First-principles data

HSE12s run on AlB2-type lutetium diboride finished: unit cell volume (3 atoms) = 33.74 Å³
MACE-MPA-0+D3(BJ) (machine-learned potential) run on Ge2ZrSnO6 in R3m, no. 160 finished: conventional cell volume (hexagonal axes) = 429.5 Å³, number of atoms in the cell = 30
DFT (PBEsol) run on Ir-Pt-Ni-Al compound IrPtNiAl3 in P4mm, no. 99 finished: unit-cell volume = 78.95 Å³, number of atoms in the cell = 6, volume per atom = 13.16 Å³
r2SCAN+U run on lithium manganese oxide in P2/m, no. 10 finished: unit cell volume (Z = 1) = 66.78 Å³
DFT (PBEsol) run on In5P4Sb in Imm2, no. 44 finished: volume of the unit cell (20 atoms) = 540.3 Å³
r2SCAN meta-GGA run on orthorhombic platinum silicide finished: volume of the conventional unit cell (Z = 4) = 120.6 Å³, volume per atom = 15.07 Å³
r2SCAN+rVV10 run on MgSb2Te4 in R-3m, no. 166 finished: volume of the conventional unit cell (hexagonal axes) = 654.6 Å³, number of formula units Z = 3
DFT (PBEsol) run on Co-Rh-Al compound CoRhAl2 in Fm-3m, no. 225 finished: cell volume (Z = 4) = 196.3 Å³